Calculated properties

We ran mBEEF on monoclinic Mg7BeC16 (Cm) (dopants on nearby sites) (remark: doubtful: it includes the strain energy of another functional's geometry) and found that its E(pair) − E(isolated defects) is -0.676 eV.